Calculated properties

[r²SCAN] LaAcAg2Ge2 (P-3m1): distance to the convex hull = 2 meV per atom, cohesive energy = 4.19 eV/atom, N(EF) = 0.11 per eV per atom, γ_band = 1.50 mJ/(mol K²), D_calc = 7.99 g/cm³, heat of formation with spin-orbit effects included = -0.701 eV/atom
[r²SCAN] LaZr2Pd9 (P4/mmm): distance to the convex hull = 7 meV per atom, cohesive energy = 5.18 eV/atom, N(EF) = 0.12 per eV per atom, γ_band = 3.2 mJ/(mol K²), D_calc = 10.54 g/cm³
[r2SCAN+rVV10] Bi2Cu2ScO4S2 (I4/mmm): distance to the convex hull = 39 meV per atom, cohesive energy = 4.73 eV/atom, N(EF) = 0.22 per eV per atom, γ_band = 5.8 mJ/(mol K²), D_calc = 7.23 g/cm³, heat of formation with spin-orbit effects included = -1.458 eV/atom
[r²SCAN] Y5SnSi2 (I4/mcm): distance to the convex hull = 16 meV per atom, cohesive energy = 4.94 eV/atom, N(EF) = 0.67 per eV per atom, γ_band = 12.64 mJ/(mol K²), D_calc = 4.96 g/cm³, heat of formation with spin-orbit effects included = -0.796 eV/atom
[r²SCAN] Ti6Pd5Cu (Immm): distance to the convex hull = 47 meV per atom, cohesive energy = 4.84 eV/atom, N(EF) = 0.80 per eV per atom, γ_band = 22.8 mJ/(mol K²), D_calc = 8.02 g/cm³
[r2SCAN+rVV10] Sn5Te7 (C2/m): distance to the convex hull = 42 meV per atom, cohesive energy = 3.11 eV/atom, N(EF) = 0.36 per eV per atom, γ_band = 10.2 mJ/(mol K²), D_calc = 6.34 g/cm³, heat of formation with spin-orbit effects included = -0.197 eV/atom
[r²SCAN] Ba3LaB24 (P4/mmm): distance to the convex hull = 0.0 meV per atom, cohesive energy = 6.20 eV/atom, N(EF) = 0.05 per eV per atom, γ_band = 3.4 mJ/(mol K²), D_calc = 4.43 g/cm³
[r²SCAN] Sc4GeSiN (Cmcm): distance to the convex hull = 83 meV per atom, cohesive energy = 5.37 eV/atom, N(EF) = 0.70 per eV per atom, γ_band = 11.48 mJ/(mol K²), D_calc = 3.85 g/cm³
[r²SCAN] VRh4Pt3 (I4/mmm): distance to the convex hull = 17 meV per atom, cohesive energy = 5.73 eV/atom, N(EF) = 0.68 per eV per atom, γ_band = 12.80 mJ/(mol K²), D_calc = 15.37 g/cm³, heat of formation with spin-orbit effects included = -0.296 eV/atom
[r²SCAN] Ta6NiAu (Pm-3): distance to the convex hull = 104 meV per atom, cohesive energy = 7.03 eV/atom, N(EF) = 1.42 per eV per atom, γ_band = 26.72 mJ/(mol K²), D_calc = 16.37 g/cm³, heat of formation with spin-orbit effects included = -0.068 eV/atom
[r²SCAN] LaSc3 (P-6m2): distance to the convex hull = 87 meV per atom, cohesive energy = 3.92 eV/atom, N(EF) = 1.07 per eV per atom, γ_band = 10.08 mJ/(mol K²), D_calc = 4.09 g/cm³
[r²SCAN] Y2Co4AlGe3 (P-4m2): distance to the convex hull = 106 meV per atom, cohesive energy = 4.72 eV/atom, N(EF) = 0.71 per eV per atom, γ_band = 16.8 mJ/(mol K²), D_calc = 6.93 g/cm³
[r²SCAN] Fe2Pd3Pt3 (Pmmm): distance to the convex hull = 5 meV per atom, cohesive energy = 5.07 eV/atom, N(EF) = 0.62 per eV per atom, γ_band = 11.76 mJ/(mol K²), D_calc = 14.51 g/cm³, heat of formation with spin-orbit effects included = -0.223 eV/atom
[r²SCAN] LaNiPdGa2 (P4/nmm): distance to the convex hull = 4 meV per atom, cohesive energy = 4.39 eV/atom, N(EF) = 0.83 per eV per atom, γ_band = 9.85 mJ/(mol K²), D_calc = 8.04 g/cm³
[r²SCAN] Mn2Pt3Cu (Pmmm): distance to the convex hull = 0.0 meV per atom, cohesive energy = 5.15 eV/atom, N(EF) = 0.34 per eV per atom, γ_band = 4.74 mJ/(mol K²), D_calc = 14.7 g/cm³, heat of formation with spin-orbit effects included = -0.562 eV/atom
[r2SCAN+rVV10] CsAgPuSeS2 (P2_1/m): distance to the convex hull = 23 meV per atom, cohesive energy = 4.13 eV/atom, N(EF) = 0.27 per eV per atom, γ_band = 3.78 mJ/(mol K²), D_calc = 5.99 g/cm³, heat of formation with spin-orbit effects included = -1.395 eV/atom